First-principles data

orthorhombic CsNa3P4O12·4H2O (No. 44), electrons; HSE06 with spin–orbit coupling; highest power factor over relaxation time (300 K) 3.1 ×10¹⁰ W/(m K² s); highest power factor over relaxation time (600 K) 8.4 ×10¹⁰ W/(m K² s); highest power factor over relaxation time (900 K) 15 ×10¹⁰ W/(m K² s)
monoclinic Ag3BiSe4 (No. 7); r2SCAN meta-GGA; energy of formation -0.1 eV per atom
rhombohedral Mg7In12Ga (No. 148); r2SCAN meta-GGA; energy of formation -0.1 eV per atom
tetragonal PtAg6Au (No. 123); r2SCAN meta-GGA; resistivity times mean free path along worst axis 13.5 ×10⁻¹⁶ Ω m²
orthorhombic K3NbS4 (001) (No. 62), terminated by KS over 2 S, Nb and 2 K, from the bulk band edges; HSE06 hybrid DFT; surface electron affinity 3.1 eV
tetragonal YCoNiB2 (No. 119); r2SCAN meta-GGA; resistivity times mean free path along worst axis 13.5 ×10⁻¹⁶ Ω m²
Y3Ru2Rh (Cmmm); r2SCAN meta-GGA; states at the Fermi level per eV per atom of its element (Y 4d) 0.35; states at the Fermi level per eV per atom of its element (Ru 4d) 0.51; states at the Fermi level per eV per atom of its element (Rh 4d) 0.38
orthorhombic Y2PdTe (No. 63); r2SCAN+rVV10; mean interband ε2 from 800 to 2500 nm 18